Calculated properties

Task: estimate the hybrid DFT (HSE06) result for ZnInON (space group Pca21).
Answer: maximum directional lattice thermal conductivity κ_lat at room temperature (BTE with HSE06 force constants) 29.81 W/m·K

Q: What does hybrid DFT (HSE06) give for CaPbZr2O6 (space group Pmc21) (temperature: 300)?
A: The maximum directional lattice thermal conductivity κ_lat at room temperature (BTE with HSE06 force constants) is 1.69 W/m·K, the direction-averaged LTC in the isotopically pure limit at room temperature (phonon BTE at the HSE06 level) is 1.57 W/m·K, the proportion of heat-carrying phonon scattering due to 4-phonon interactions at room temperature (Peierls-Boltzmann equation, HSE06 hybrid functional) is 13.4 %, the MFP below which phonons contribute 50% of κ_lat at room temperature (HSE06, BTE) is 4.2 nm, the κ_L along a at room temperature (HSE06, BTE) is 1.39 W/m·K and the κ_L along b at room temperature (BTE, HSE06) is 1.60 W/m·K.

Task: estimate the hybrid DFT (HSE06) result for CaAs2O6 (space group P-31m, no. 162) (temperature: 300).
Answer: maximum directional lattice thermal conductivity κ_lat at room temperature (BTE with HSE06 force constants) 23.19 W/m·K, direction-averaged LTC in the isotopically pure limit at room temperature (phonon BTE at the HSE06 level) 18.14 W/m·K, proportion of heat-carrying phonon scattering due to 4-phonon interactions at room temperature (Peierls-Boltzmann equation, HSE06 hybrid functional) 3.8 %, MFP below which phonons contribute 50% of κ_lat at room temperature (HSE06, BTE) 38.9 nm, κ_L along a at room temperature (HSE06, BTE) 23.19 W/m·K and κ_L along b at room temperature (BTE, HSE06) 23.19 W/m·K

Q: What does hybrid DFT (HSE06) give for MgZn4Te5 (space group I-4) (temperature: 300)?
A: The maximum directional lattice thermal conductivity κ_lat at room temperature (BTE with HSE06 force constants) is 14.28 W/m·K, the direction-averaged LTC in the isotopically pure limit at room temperature (phonon BTE at the HSE06 level) is 14.50 W/m·K, the proportion of heat-carrying phonon scattering due to 4-phonon interactions at room temperature (Peierls-Boltzmann equation, HSE06 hybrid functional) is 19.4 %, the MFP below which phonons contribute 50% of κ_lat at room temperature (HSE06, BTE) is 520.6 nm, the κ_L along a at room temperature (HSE06, BTE) is 14.01 W/m·K and the κ_L along b at room temperature (BTE, HSE06) is 14.01 W/m·K.

Task: estimate the hybrid DFT (HSE06) result for AgIn2SbTe2 (space group I-4m2).
Answer: maximum directional lattice thermal conductivity κ_lat at room temperature (BTE with HSE06 force constants) 3.53 W/m·K and increase in lattice thermal conductivity on isotopic purification at room temperature (HSE06) 0.39 %